Simulation summary

Q: What does HSE06 give for orthorhombic PdBF₅ (#63)?
A: The bandgap calculated with the HSE06 hybrid functional is 3.94 eV.

Task: estimate the HSE06 result for rhombohedral WCl₃ (tungsten(III) chloride) (#148).
Answer: bandgap calculated with the HSE06 hybrid functional 3.28 eV

Task: estimate the HSE06 result for tetragonal CrCl (#129).
Answer: bandgap calculated with the HSE06 hybrid functional 1.07 eV